{"formula": "MgZrAl2", "sg": "P4/mmm, #123", "xc": "r²SCAN", "volumetric mass density [g/cm³]": 3.84, "E_compound − E_competing phases [meV/atom]": 52, "density of states at the Fermi energy [per eV per atom]": 0.27}
{"formula": "Li2MnSiO4", "sg": "Pmn21", "xc": "r²SCAN+U", "volumetric mass density [g/cm³]": 3.19, "E_compound − E_competing phases [meV/atom]": -29}
{"formula": "In2Ge2Te5", "sg": "P1, #1", "xc": "r²SCAN+rVV10", "volumetric mass density [g/cm³]": 5.87, "E_compound − E_competing phases [meV/atom]": 39, "cohesive energy per atom [eV/atom]": 3.12}
{"formula": "Fe5N", "sg": "C2/c, #15", "xc": "r²SCAN", "volumetric mass density [g/cm³]": 7.35, "E_compound − E_competing phases [meV/atom]": 41, "cohesive energy per atom [eV/atom]": 4.72, "density of states at the Fermi energy [per eV per atom]": 0.45}